DFT results

Pb4Se5Sr (Immm)
functional: HSE06
calculated minimum direct band gap: 1.35 eV
calculated energy gap including spin-orbit interaction: 0.68 eV
calculated direct band gap with SOC: 0.68 eV

CaIr5 (P6/mmm), same cell size and shape as CaCo5
functional: r²SCAN
mean nearest-neighbour (NN) spacing: 2.489 angstrom
d_avg (Ir site to first-shell neighbours): 2.443 angstrom